rubidium dibromoiodide [Pnma, no. 62]
functional: r²SCAN+rVV10
unit-cell volume: 577.4 Å³
number of atoms in the cell: 16

Ir₃Co₃Cr₂ [Fmmm, no. 69]
functional: r²SCAN+rVV10
remark: doubtful
volume of the unit cell (32 atoms): 403.3 Å³
volume per atom: 12.60 Å³

Sn₃CdSr₂ [Cm, no. 8]
functional: PBEsol
cell volume V (12 atoms): 349.0 Å³

Hg₃CdSe₂STe [Cm, no. 8]
functional: rev-vdW-DF2
unit cell volume: 495.0 Å³
number of atoms in the cell: 16

thallium carbodiimide [P1̄, no. 2]
functional: r²SCAN+rVV10
volume of the conventional unit cell (Z = 3): 294.3 Å³
volume per atom: 19.62 Å³

CaAg5 [F-43m]
functional: mBEEF
unit-cell volume: 484.1 Å³
number of formula units Z: 4

Tl₂Pd₃Ba [P6mm, no. 183]
functional: r2SCAN
volume of the conventional unit cell: 137.0 Å³
number of atoms in the cell: 6

NbO [Pm-3m]
functional: LDA
unit-cell volume: 71.37 Å³
number of formula units Z: 3
volume per atom: 11.89 Å³

AuNiF₆ [R3̄, no. 148]
functional: PBE+U
unit cell volume (hexagonal axes, 24 atoms): 330.0 Å³

titanium monohydride [Pnma, no. 62]
functional: PBEsol
cell volume V (Z = 4): 75.44 Å³
volume per atom: 9.430 Å³

Ga3Sc5N7P [P3m1]
functional: PBEsol
unit cell volume (16 atoms): 225.1 Å³

BiNd₂O₂ [I4/mmm, no. 139]
functional: HSE06
unit cell volume (Z = 2): 228.9 Å³
volume per atom: 22.89 Å³

Pt₄Rh₅ [I4/mmm, no. 139]
functional: r2SCAN
unit cell volume: 259.4 Å³
number of atoms in the cell: 18

AlB2-type HfB2 [P6/mmm]
functional: vdW-DF-cx
volume of the conventional unit cell (3 atoms): 29.52 Å³

GaZn₇Ba₂ [P4̄m2, no. 115]
functional: optPBE-vdW
cell volume: 230.8 Å³
number of formula units Z: 1

PtIrSi₂ [P2₁/m, no. 11]
functional: PBEsol
unit cell volume (Z = 2): 116.1 Å³